Computed values

Task: estimate the G₀W₀@r2SCAN result for BiP7 [P213] (start: r²SCAN).
Answer: lowest direct r2SCAN+G0W0 bandgap 2.39 eV and direct QP gap minus fundamental QP gap (G_0W_0 from r2SCAN) 0.03 eV

Task: estimate the G₀W₀@r2SCAN result for NaSi [C2/c] (start: r²SCAN).
Answer: lowest direct r2SCAN+G0W0 bandgap 2.10 eV and direct QP gap minus fundamental QP gap (G_0W_0 from r2SCAN) 0.12 eV

Task: estimate the G₀W₀@r2SCAN result for aluminate sodalite Sr4Al6O12Se (start: r²SCAN).
Answer: lowest direct r2SCAN+G0W0 bandgap 5.42 eV and direct QP gap minus fundamental QP gap (G_0W_0 from r2SCAN) 0.00 eV

Q: What does G₀W₀@r2SCAN give for Cs2AgTaTe4 [Fddd] (start: r²SCAN)?
A: The lowest direct r2SCAN+G0W0 bandgap is 2.92 eV and the direct QP gap minus fundamental QP gap (G_0W_0 from r2SCAN) is 0.17 eV.